Calculated properties

With MACE-MPA-0 (machine-learned potential), we obtain for Al3GaAsP3 [No. 156] a cell volume of 171.9 Å³ and a number of formula units Z of 1.
With PET-MAD-S 1.6 (machine-learned potential), we obtain for Hg3SSe2 [No. 164] a cell volume of 137.9 Å³ and a number of atoms in the cell of 6.
Calculations on t-sodium thiophosphate with r2SCAN+rVV10 yield a cell volume of 332.8 Å³, a number of atoms in the cell of 16 and a volume per atom of 20.80 Å³.
Calculations on NiNbBaAs2 [No. 119] with DFT-r2SCAN yield a cell volume (Z = 2) of 222.7 Å³.
With DFT-r2SCAN, we obtain for Ga4In2AuAgLa2 [No. 5] a cell volume of 443.6 Å³ and a number of formula units Z of 2.
With r2SCAN+rVV10, we obtain for fluorite-type Sn2Pt [No. 225] a cell volume (12 atoms) of 269.0 Å³ and a volume per atom of 22.41 Å³.
Calculations on Zr2PtZn [P4/mmm] with DFT-r2SCAN yield a cell volume of 73.80 Å³ and a number of formula units Z of 1.
Calculations on GaRu3NbTi [No. 38] with r2SCAN+D3(BJ)-ATM yield a cell volume of 173.6 Å³ and a number of formula units Z of 2.
Calculations on alpha-O2AuF6 with r2SCAN+rVV10 yield a cell volume (9 atoms) of 113.2 Å³ and a volume per atom of 12.58 Å³.
With DFT-r2SCAN, we obtain for ScRhGeH [P4/nmm] a cell volume of 107.0 Å³ and a number of atoms in the cell of 8.
Calculations on La4PoO4Se [No. 123] with DFT-r2SCAN yield a cell volume of 219.4 Å³ and a number of atoms in the cell of 10.
With r2SCAN+U, we obtain for Ba2EuNiTa2O9 [P3m1] a cell volume (15 atoms) of 199.5 Å³.
With DFT-PBEsol, we obtain for Th5Pb2O12 [No. 12] a cell volume of 1218 Å³ and a number of atoms in the cell of 76.
Calculations on NiSr2Si3 [No. 25] with WC yield a cell volume of 130.5 Å³ and a number of atoms in the cell of 6.
Calculations on SnO2 [P3221] with MACE-MPA-0+D3(BJ) (machine-learned potential) yield a cell volume of 142.3 Å³ and a number of formula units Z of 3.
Calculations on RhTeCl [No. 59] with r2SCAN+D4 yield a cell volume (Z = 2) of 140.5 Å³.
Calculations on Cu3Li [No. 166] with DFT-HSE06 yield a cell volume (hexagonal axes) of 146.0 Å³ and a number of atoms in the cell of 12.
Calculations on α-ZrSi [Pnma] with DFT-r2SCAN yield a cell volume of 141.3 Å³ and a number of atoms in the cell of 8.
With DFT (LDA), we obtain for In2B3As2Sb3 [No. 44] a cell volume (20 atoms) of 422.9 Å³.
With DFT-r2SCAN, we obtain for PtScLiSi [No. 216] a cell volume of 235.7 Å³ and a number of formula units Z of 4.
Calculations on NbVO5 [No. 129] with r2SCAN+D3(BJ) yield a cell volume (Z = 2) of 185.8 Å³.
Calculations on stannite Ag2CdGeSe4 [I-42m] with DFT-HSE06 yield a cell volume (16 atoms) of 426.4 Å³ and a volume per atom of 26.65 Å³.
Calculations on InSc3O6 [No. 146] with DFT-PBE yield a cell volume (hexagonal axes) of 366.9 Å³ and a number of atoms in the cell of 30.
Calculations on GaHgSbSe [No. 160] with DFT-r2SCAN yield a cell volume (hexagonal axes) of 350.1 Å³ and a number of atoms in the cell of 12.